DFT results

formula, symmetry, functional, index of refraction for b-polarized light (589 nm), "n (λ = 589 nm, E at 36° to c)", refractive index at 589 nm for light polarized at 40° to a
C₁₂H₁₂O₂, P2₁/c, r2SCAN+rVV10 shifted to the HSE06 gap, 1.78, 1.95, 2.06